BiDyK₂Se₄ (space group P2/m) by r2SCAN+rVV10 => effective mass of holes at 2° to the a-axis 0.50 m_0, mh* (∥ b) 2.2 m_0, valence-band hole effective mass at an angle of 2° to the reciprocal axis c* 7.8 m_0
MnMgGe₂O₆ (space group P2₁/c) by r2SCAN+U => mh* (∥ b) 2.5 m_0, mh at 17° to the (100) plane normal 5.2 m_0
MoInNa₂F₈ (space group Cmmm) by r2SCAN+U => hole mass along the a-axis 8.5 m_0, mh* (∥ b) 17 m_0
CsNbS6 (space group Cc) by r2SCAN+rVV10 => hole effective mass at 16° from the c axis 3.8 m_0, mh at 16° to the (100) plane normal 9.1 m_0, mh* (∥ b) 16 m_0
C₁₈H₂₂Cl₄N₁₀O₃Re₂ (space group C2/m) by r2SCAN+rVV10 => effective hole mass along the crystallographic c axis 17 m_0, mh* (∥ b) 43 m_0
PuGaIn₂I₆ (space group R3) by r2SCAN+rVV10 => effective hole mass parallel to the ab plane 0.93 m_0, effective hole mass along the crystallographic c axis 2.0 m_0
Cs₂ZrI₆O₁₈ (space group R3̄) by DFT (r2SCAN) => effective hole mass parallel to the ab plane 4.3 m_0, effective hole mass along the crystallographic c axis 2.2 m_0
YAuS2 (space group C2/c) by r2SCAN+rVV10 => mh* (∥ b) 0.41 m_0, mh at 18° to the (100) plane normal 0.54 m_0, hole effective mass at 18° from the c axis 0.98 m_0
LaAgOS (space group P4/nmm) by DFT (r2SCAN) => effective hole mass parallel to the ab plane 0.72 m_0, effective hole mass along the crystallographic c axis 1.5 m_0
AuCuSeS₃ (space group P2₁/m) by DFT (r2SCAN) => hole effective mass along a direction 6° from [101̄] 0.60 m_0, mh* (∥ b) 0.94 m_0, hole effective mass along a direction 24° from [101] 1.1 m_0
AlLaF₆ (space group R3̄m) by DFT (r2SCAN) => effective hole mass parallel to the ab plane 1.8 m_0, effective hole mass along the crystallographic c axis 9.9 m_0
MoNd₂N₄ (space group Fddd) by DFT (r2SCAN) => hole mass along the a-axis 1.6 m_0, effective hole mass along the crystallographic c axis 1.7 m_0, mh* (∥ b) 1.8 m_0